{"formula": "corundum-type Co2O3", "xc": "r2SCAN", "theoretical density [g/cc]": 6.54, "energy above the lowest-energy combination of other phases [meV per atom]": -50, "cohesive energy Ec [eV atom⁻¹]": 4.92, "measured": "Co2O3 (phase not stated): density = 5.18 g/cm³ (given as specific gravity)"}
{"formula": "NaBiHf2O6", "sg": "Pc, monoclinic", "xc": "HSE06", "theoretical energy gap [eV]": 4.84}
{"formula": "Ba2PbZrO6", "sg": "P4/mbm", "xc": "a learned potential, harmonic, on a structure that the potential relaxed and DFT didn't", "lowest Γ-point optical phonon frequency from a machine-learned potential (negative if imaginary) [1/cm]": 52, "ω_max(Γ) (MLIP, no LO-TO splitting) [1/cm]": 788, "lowest phonon frequency at cell-doubling wavevectors from a machine-learning potential (negative if imaginary) [1/cm]": 53, "imaginary soft-mode frequency from an ML potential (most negative value, 0 if none) [1/cm]": 0, "maximum phonon frequency (machine-learning potential) [1/cm]": 789, "first moment of the normalised phonon DOS from a machine-learned potential [1/cm]": 275}
{"formula": "Li5Ir2Ga3", "sg": "R-3m, rhombohedral", "xc": "r2SCAN", "theoretical density [g/cc]": 7.72, "cohesive energy Ec [eV atom⁻¹]": 3.50, "density of states at the Fermi level [per eV per atom]": 0.28}
{"formula": "ordered Cd0.5Zn0.5Ga2O4", "sg": "F-43m, cubic", "case": "at a pressure of 5 GPa", "xc": "HSE06@PBE", "theoretical Eg (direct) [eV]": 3.784}
{"formula": "Si6C8N3F15", "sg": "P3", "xc": "r2SCAN+rVV10", "theoretical density [g/cc]": 2.49, "energy above the lowest-energy combination of other phases [meV per atom]": 29, "cohesive energy Ec [eV atom⁻¹]": 5.88}
{"formula": "FeSbTe", "sg": "P2_1/c, monoclinic", "xc": "r2SCAN", "formation enthalpy [eV atom⁻¹]": 0.02}
{"formula": "AlGe3Si6", "sg": "I-4m2, tetragonal", "xc": "r2SCAN", "formation enthalpy [eV atom⁻¹]": 0.05}